First-principles data

Crystal  Space group  Case  Functional  E_f [eV atom⁻¹]
Ca6GeAsN2  P42/mnm  -  r2SCAN  -1.07
BiSbSTe2  -  sheet  PBEsol  -0.21